Simulation summary

At the HSE06 level, Mg₂Hg₂ZnS₅ (#160) (-2.25% biaxial strain in (112̄0), no Poisson relaxation) shows a lowest zone-center optical phonon frequency (negative if imaginary) of 19.97 1/cm.